r2SCAN+rVV10 gives C₁₂H₁₀N₂NiO₄ in C2/c a total magnetic moment per formula unit of 0.00 μB. r2SCAN+U predicts that Li4Fe3GaO8 in R-3m has a total magnetic moment per formula unit of 0.00 μB. r2SCAN meta-GGA gives In₂CdGeN₄ in I-4 a total magnetic moment per formula unit of 0.00 μB. r2SCAN meta-GGA gives Al₂Ru₂CaB in P4/mmm a total magnetic moment per formula unit of 0.00 μB. r2SCAN+rVV10 predicts that CdGeSe₃ in C222₁ has a total magnetic moment per formula unit of 0.00 μB. DFT-LDA gives CrTiHf₂N₄ in Pmm2 (remark: another spin order may be lower) a total magnetic moment per formula unit of 1.86 μB. r2SCAN meta-GGA gives TiCrAgSe₄ in Ima2 a total magnetic moment per formula unit of 0.00 μB. r2SCAN+U gives trimanganese tetroxide (Mn₃O₄) in C2/m a total magnetic moment per formula unit of 0.00 μB. r2SCAN+rVV10 gives Y₂TeSe₂ in Pnma a total magnetic moment per formula unit of 0.00 μB. r2SCAN+U+rVV10 gives RbSrMnCl5 in C2/c a total magnetic moment per formula unit of 5.00 μB. r2SCAN+rVV10 gives Au₂SbO₃ in P-1 a total magnetic moment per formula unit of 0.00 μB. r2SCAN+rVV10 predicts that In₂Lu in Cmmm has a total magnetic moment per formula unit of 0.00 μB. optB88-vdW gives SnPt₄U in F-43m (remark: another spin order may be lower) a total magnetic moment per formula unit of 2.15 μB. r2SCAN0 gives C40 niobium disilicide in P6₂22 a total magnetic moment per formula unit of 0.00 μB. PW91 predicts that B20 manganese silicide in P2₁3 has a total magnetic moment per formula unit of 0.90 μB. DFT-LDA predicts that VMoSe₄ in P-6m2 has a total magnetic moment per formula unit of 0.67 μB. r2SCAN+rVV10 gives TaNi₂Te₃ in P2₁/m a total magnetic moment per formula unit of 0.00 μB. r2SCAN meta-GGA gives RbCsAsP₂ in Fmmm a total magnetic moment per formula unit of 0.00 μB. r2SCAN meta-GGA gives Sc₂TeSe in R3m a total magnetic moment per formula unit of 0.00 μB. PBEsol+SOC gives TiYF₆ in Fm-3m (remark: another spin order may be lower) a total magnetic moment per formula unit of 1.00 μB. r2SCAN meta-GGA predicts that In₂AuCa in Cmcm has a total magnetic moment per formula unit of 0.00 μB. r2SCAN+rVV10 predicts that PtCuAgS₂ in Pmm2 has a total magnetic moment per formula unit of 0.00 μB. r2SCAN meta-GGA predicts that Pu₂SOBr₂ in P-4m2 (remark: another spin order may be lower) has a total magnetic moment per formula unit of 10.00 μB. DFT (PBE) gives Mg₂GdCa in Fm-3m a total magnetic moment per formula unit of 0.00 μB. r2SCAN+U predicts that Cr₂GeO₆ in P4₂/mnm has a total magnetic moment per formula unit of 4.00 μB. LDA+U predicts that GaVF₆ in R-3 has a total magnetic moment per formula unit of 2.0 μB. r2SCAN meta-GGA gives Ti₄CO₅ in C2/m a total magnetic moment per formula unit of 0.00 μB. B3LYP gives CaGe₃Se₄ in P1 a total magnetic moment per formula unit of 0.00 μB. r2SCAN meta-GGA gives Y4Ge in P-421c a total magnetic moment per formula unit of 2.0 μB. r2SCAN meta-GGA predicts that LiBe4P3 in Cm has a total magnetic moment per formula unit of 0.00 μB. r2SCAN meta-GGA predicts that nickel(III) fluoride (NiF₃) in P312 has a total magnetic moment per formula unit of 1.0 μB. DFT (PBEsol) predicts that Ni₂PdTaGe₂ in P4mm has a total magnetic moment per formula unit of 0.27 μB.